DFT (r2SCAN) gives Mn5Ga6 [C2/m] a unit cell volume of 330.7 Å³, a number of formula units Z of 2 and a volume per atom of 15.03 Å³.
DFT (LDA) predicts that Cu₂MgSrSi₂ [P-3m1] has a unit cell volume of 104.1 Å³ and a number of formula units Z of 1.
DFT-PBEsol predicts that RuTa [P4/mmm] has a unit cell volume (2 atoms) of 30.99 Å³ and a volume per atom of 15.49 Å³.
hybrid DFT (HSE06) gives silver gallium ditelluride [P1] (remark: doubtful: it relaxed to a cell whose proportions differ from the given one's by over 8%) a unit cell volume of 268.9 Å³, a number of formula units Z of 2 and a volume per atom of 33.62 Å³.
r2SCAN+U predicts that Ti₃Ni₃Te₂O₁₆ [Cm] has a unit cell volume of 550.1 Å³ and a number of formula units Z of 2.
DFT (r2SCAN) predicts that Pt₃Hf₂ [I4/mmm] has a unit cell volume of 176.1 Å³ and a number of atoms in the cell of 10.
r2SCAN+U gives Ni₄B₂S₆O₂₅ [P-3] a unit cell volume (37 atoms) of 408.1 Å³.
PBE0 gives rhombohedral BiI3 [R-3] a unit cell volume (hexagonal axes, 24 atoms) of 1194 Å³ and a volume per atom of 49.77 Å³.
HISS predicts that CdSn₂S₃ [I4/mmm] has a unit cell volume of 286.0 Å³ and a number of formula units Z of 2.
DFT-PBE predicts that testibiopalladite (PdSbTe) has a unit cell volume (Z = 4) of 293.3 Å³.
DFT (r2SCAN) predicts that PtZnGa [P42/mmc] has a unit cell volume of 103.5 Å³, a number of atoms in the cell of 6 and a volume per atom of 17.25 Å³.
PET-OMAD-S (machine-learned potential) gives AlTi₃Ge [Pm-3m] a unit cell volume of 99.49 Å³ and a number of formula units Z of 1.
DFT (LDA) predicts that PdNiCa₂ [Fm-3m] has a unit cell volume of 306.1 Å³, a number of formula units Z of 4 and a volume per atom of 19.13 Å³.
PET-MAD-S 1.6 (machine-learned potential) gives SiGe [Cm] a unit cell volume (16 atoms) of 356.7 Å³.
DFT-PBE predicts that Zn₅Mn₅B₂ [C2] has a unit cell volume (48 atoms) of 601.4 Å³ and a volume per atom of 12.53 Å³.
WC predicts that Zn₂SeTe [P3m1] has a unit cell volume of 100.6 Å³, a number of atoms in the cell of 4 and a volume per atom of 25.15 Å³.